CeHf$_7$O$_{16}$ (P1, no. 1), holes
functional: r²SCAN + spin-orbit coupling
Seebeck coefficient S at T = 300 K and doping concentration 1e+18 cm⁻³: 629 μV/K
Seebeck coefficient S at T = 300 K and doping concentration 1e+19 cm⁻³: 432 μV/K
Seebeck coefficient S at T = 300 K and doping concentration 1e+20 cm⁻³: 242 μV/K
Seebeck coefficient S at T = 300 K and doping concentration 1e+21 cm⁻³: 103 μV/K

Ba$_3$NF$_3$ (P2$_1$/m, no. 11), electrons
functional: HSE06 + spin-orbit coupling
Seebeck coefficient S at T = 300 K and doping concentration 1e+18 cm⁻³: -510 μV/K
Seebeck coefficient S at T = 300 K and doping concentration 1e+19 cm⁻³: -312 μV/K
Seebeck coefficient S at T = 300 K and doping concentration 1e+20 cm⁻³: -123 μV/K
Seebeck coefficient S at T = 300 K and doping concentration 1e+21 cm⁻³: -27 μV/K

double perovskite LiBa$_2$ReO$_6$, holes
functional: HSE06 + spin-orbit coupling
Seebeck coefficient S at T = 300 K and doping concentration 1e+18 cm⁻³: 776 μV/K
Seebeck coefficient S at T = 300 K and doping concentration 1e+19 cm⁻³: 578 μV/K
Seebeck coefficient S at T = 300 K and doping concentration 1e+20 cm⁻³: 380 μV/K
Seebeck coefficient S at T = 300 K and doping concentration 1e+21 cm⁻³: 189 μV/K

Cu4TiS4 (I-42m), holes
functional: r²SCAN + spin-orbit coupling
Seebeck coefficient S at T = 300 K and doping concentration 1e+18 cm⁻³: 690 μV/K
Seebeck coefficient S at T = 300 K and doping concentration 1e+19 cm⁻³: 492 μV/K
Seebeck coefficient S at T = 300 K and doping concentration 1e+20 cm⁻³: 298 μV/K
Seebeck coefficient S at T = 300 K and doping concentration 1e+21 cm⁻³: 134 μV/K

Al$_2$SbAs (P$\bar{4}$m2, no. 115), holes
functional: r²SCAN + spin-orbit coupling
remark: The undoped crystal's own electrons and holes change the coefficient by 10 μV/K or more up to 10¹⁸ per cm³ at 900 K, and the second set's often at heavier doping and lower temperature too. Those values hang on the gap, and on giving electrons and holes the same relaxation time. r2SCAN usually makes a gap too narrow. HSE06 gives these bands a gap of 1.14 eV
Seebeck coefficient S at T = 300 K and doping concentration 1e+18 cm⁻³: 374 μV/K
Seebeck coefficient S at T = 300 K and doping concentration 1e+19 cm⁻³: 204 μV/K
Seebeck coefficient S at T = 300 K and doping concentration 1e+20 cm⁻³: 105 μV/K
Seebeck coefficient S at T = 300 K and doping concentration 1e+21 cm⁻³: 37 μV/K

SrBiGaO$_4$ (Cmcm, no. 63), electrons
functional: r²SCAN + spin-orbit coupling
Seebeck coefficient S at T = 300 K and doping concentration 1e+18 cm⁻³: -452 μV/K
Seebeck coefficient S at T = 300 K and doping concentration 1e+19 cm⁻³: -258 μV/K
Seebeck coefficient S at T = 300 K and doping concentration 1e+20 cm⁻³: -97 μV/K
Seebeck coefficient S at T = 300 K and doping concentration 1e+21 cm⁻³: -29 μV/K

Te$_2$Se (P6$_3$mc, no. 186), electrons
functional: r²SCAN + spin-orbit coupling
remark: The undoped crystal's own electrons and holes change the coefficient by 10 μV/K or more up to 10¹⁹ per cm³ at 600 K and up to 10²⁰ at 900 K, and the second set's often at heavier doping and lower temperature too. Those values hang on the gap, and on giving electrons and holes the same relaxation time. r2SCAN usually makes a gap too narrow. HSE06 gives these bands a gap of 0.41 eV
Seebeck coefficient S at T = 300 K and doping concentration 1e+18 cm⁻³: -301 μV/K
Seebeck coefficient S at T = 300 K and doping concentration 1e+19 cm⁻³: -132 μV/K
Seebeck coefficient S at T = 300 K and doping concentration 1e+20 cm⁻³: -85 μV/K
Seebeck coefficient S at T = 300 K and doping concentration 1e+21 cm⁻³: -26 μV/K

monoclinic LiVO$_3$, electrons
functional: r²SCAN + spin-orbit coupling
remark: The electrons are so heavy that they may hop rather than move in bands, which the calculation assumes
Seebeck coefficient S at T = 300 K and doping concentration 1e+18 cm⁻³: -735 μV/K
Seebeck coefficient S at T = 300 K and doping concentration 1e+19 cm⁻³: -537 μV/K
Seebeck coefficient S at T = 300 K and doping concentration 1e+20 cm⁻³: -339 μV/K
Seebeck coefficient S at T = 300 K and doping concentration 1e+21 cm⁻³: -148 μV/K